First-principles data

trigonal cesium arsenic bromide (Cs3As2Br9) (P-3m1, no. 164) | r²SCAN+rVV10 | energy above hull: 0.0 meV/atom | cohesive energy: 2.80 eV/atom | density: 4.46 g/cm³
rhombohedral silver indium sulfide (AgInS2) (R-3m, no. 166) | r²SCAN | energy above hull: 43 meV/atom | cohesive energy: 3.33 eV/atom | density: 4.96 g/cm³ [experiment: AgInS2 (chalcopyrite, I-42d): density 5 g/cm³ (low-temperature form)]
rhombohedral K6FeF12 (R-3, no. 148) | r²SCAN+U | energy above hull: 45 meV/atom | density: 2.47 g/cm³
triclinic C6H5IN2O2 (P-1, no. 2) | r²SCAN+rVV10 | energy above hull: 424 meV/atom | cohesive energy: 4.74 eV/atom | density: 2.39 g/cm³ | formation energy with spin-orbit coupling: -0.070 eV/atom
cubic NaTl2GaF6 (Fm-3m, no. 225) | r²SCAN | energy above hull: 0.0 meV/atom | cohesive energy: 3.95 eV/atom | density: 6.89 g/cm³ | formation energy with spin-orbit coupling: -2.579 eV/atom
monoclinic Cu2AuF6 (C2/c, no. 15) | r²SCAN+U | energy above hull: 125 meV/atom | density: 5.67 g/cm³ | formation energy with spin-orbit coupling: -1.486 eV/atom
monoclinic KPb2YI8 (P2/m, no. 10) | r²SCAN+rVV10 | energy above hull: 55 meV/atom | cohesive energy: 3.06 eV/atom | density: 4.92 g/cm³ | formation energy with spin-orbit coupling: -1.086 eV/atom
triclinic AgCuF5 (P-1, no. 2) | r²SCAN+U | energy above hull: 1 meV/atom | density: 4.66 g/cm³
orthorhombic SO2ClF (Pca2_1, no. 29) | r²SCAN+rVV10 | energy above hull: 0.0 meV/atom | cohesive energy: 3.46 eV/atom | density: 2.25 g/cm³
tetragonal Y5Ni2In (I4/mcm, no. 140) | r²SCAN | energy above hull: 31 meV/atom | cohesive energy: 4.40 eV/atom | density: 5.65 g/cm³
triclinic Ag2PdAuCl6 (P1, no. 1) | r²SCAN+rVV10 | energy above hull: 58 meV/atom | cohesive energy: 2.81 eV/atom | density: 5.16 g/cm³ | formation energy with spin-orbit coupling: -0.563 eV/atom
SbN2F5 (Immm) | r²SCAN+rVV10 | energy above hull: 21 meV/atom | cohesive energy: 3.92 eV/atom | density: 3.12 g/cm³ | formation energy with spin-orbit coupling: -1.813 eV/atom
orthorhombic Cd(IO3)F (P2_12_12_1, no. 19) | r²SCAN | energy above hull: 0.0 meV/atom | cohesive energy: 3.04 eV/atom | density: 5.75 g/cm³ | formation energy with spin-orbit coupling: -1.078 eV/atom
C11H14N2O7S (P21) | r²SCAN+rVV10 | energy above hull: 240 meV/atom | cohesive energy: 4.72 eV/atom | density: 1.69 g/cm³
monoclinic Ca3USc2P6 (C2/m, no. 12) | r²SCAN | energy above hull: 32 meV/atom | cohesive energy: 4.77 eV/atom | density: 3.99 g/cm³ | formation energy with spin-orbit coupling: -1.446 eV/atom
SrYAuTe3 (Cmcm) | r²SCAN+rVV10 | energy above hull: 13 meV/atom | cohesive energy: 4.32 eV/atom | density: 6.94 g/cm³ | formation energy with spin-orbit coupling: -1.374 eV/atom